Simulation summary

Compound; Space group; Method; Drude plasma energy [eV]; Fermi-surface rms of the electron group velocity [×10⁶ m/s]; Spin-summed density of states at the Fermi energy [per eV per atom]; Electron–phonon coupling constant λ; Transport e-ph coupling strength (λ_tr); Phonon energy at 50% of the integrated transport EPC strength λ_tr [meV]
La10Sn4O3; I4/mmm; r2SCAN; 3.2; 0.36; 0.84; 0.69; 0.73; 10